Simulation summary

## SrCu$_4$Ga$_4$ (No. 87)
DFT (r2SCAN) results
density of states at the Fermi level: 0.17 per eV per atom

## Ni$_2$AuGa$_2$ (No. 127)
DFT (r2SCAN) results
density of states at the Fermi level: 0.40 per eV per atom

## Co2AlB2 (Cmmm)
DFT (r2SCAN) results
density of states at the Fermi level: 0.36 per eV per atom

## LaSc$_3$Zn$_2$ (No. 123)
DFT (r2SCAN) results
density of states at the Fermi level: 0.70 per eV per atom

## ZrNiPt (Cmcm)
DFT (r2SCAN) results
density of states at the Fermi level: 0.66 per eV per atom

## Ho$_6$MnBi$_2$ (No. 189)
r2SCAN+rVV10 results
density of states at the Fermi level: 0.35 per eV per atom

## CaScAu$_2$ (No. 123)
DFT (r2SCAN) results
density of states at the Fermi level: 0.63 per eV per atom

## TiCoRh$_4$Zn$_2$ (No. 123)
DFT (r2SCAN) results
density of states at the Fermi level: 0.63 per eV per atom

## Mn2FeZnN (P4/mmm)
DFT (r2SCAN) results
density of states at the Fermi level: 0.21 per eV per atom

## Gd$_2$Rh$_5$B$_4$ (No. 69)
DFT (r2SCAN) results
density of states at the Fermi level: 0.28 per eV per atom

## Mg$_4$Rh$_3$Ag (No. 139)
DFT (r2SCAN) results
density of states at the Fermi level: 0.29 per eV per atom

## ZrGeAs (Pnma)
DFT (r2SCAN) results
density of states at the Fermi level: 0.49 per eV per atom

## SrYCu$_2$ (No. 123)
DFT (r2SCAN) results
density of states at the Fermi level: 0.90 per eV per atom

## Zr$_3$CoAl$_3$Ge$_2$ (No. 189)
DFT (r2SCAN) results
density of states at the Fermi level: 0.38 per eV per atom

## LaScCu2 (R-3m)
DFT (r2SCAN) results
density of states at the Fermi level: 0.60 per eV per atom

## Ag2RhBr6 (P-31m)
r2SCAN+rVV10 results
density of states at the Fermi level: 0.84 per eV per atom

## Zr$_6$RhGa$_2$ (No. 189)
DFT (r2SCAN) results
density of states at the Fermi level: 1.12 per eV per atom

## In$_4$BiTe$_2$ (No. 12)
r2SCAN+rVV10 results
density of states at the Fermi level: 0.32 per eV per atom

## YbAmO$_4$ (No. 166)
DFT (r2SCAN) results
density of states at the Fermi level: 0.28 per eV per atom

## Cr$_3$IrN (No. 221)
DFT (r2SCAN) results
density of states at the Fermi level: 0.59 per eV per atom

## TaMn3Pt12 (P4/mmm)
DFT (r2SCAN) results
density of states at the Fermi level: 0.64 per eV per atom

## MgGa$_2$Ge (No. 123)
DFT (r2SCAN) results
density of states at the Fermi level: 0.37 per eV per atom

## LaMg$_2$Pd$_2$Ga$_2$ (No. 166)
DFT (r2SCAN) results
density of states at the Fermi level: 0.50 per eV per atom

## Hg$_2$ReF$_6$ (No. 65)
r2SCAN+rVV10 results
density of states at the Fermi level: 0.15 per eV per atom

## Nd$_2$B$_5$ (No. 15)
DFT (r2SCAN) results
density of states at the Fermi level: 0.25 per eV per atom

## HfRhSi (No. 62)
DFT (r2SCAN) results
density of states at the Fermi level: 0.64 per eV per atom

## Ba3Pd4Al2 (C2/m)
DFT (r2SCAN) results
density of states at the Fermi level: 0.52 per eV per atom

## Hf$_2$BTe (No. 166)
DFT (r2SCAN) results
density of states at the Fermi level: 0.39 per eV per atom

## Cr2C (P-3m1)
DFT (r2SCAN) results
density of states at the Fermi level: 0.71 per eV per atom

## Ti2GaC (R-3m)
DFT (r2SCAN) results
density of states at the Fermi level: 0.31 per eV per atom

## LaAu6Zn6 (Immm)
DFT (r2SCAN) results
density of states at the Fermi level: 0.27 per eV per atom

## L12 Co$_3$Al
DFT (r2SCAN) results
density of states at the Fermi level: 0.56 per eV per atom